Calculations on AgCuYLa (P4mm) with r2SCAN yield an average atomic basin volume of lanthanum from Bader analysis of 24.8 Å³, an average atomic basin volume of yttrium from Bader analysis of 16.8 Å³, an average atomic basin volume of copper from Bader analysis of 25.1 Å³ and an average atomic basin volume of silver from Bader analysis of 29.3 Å³.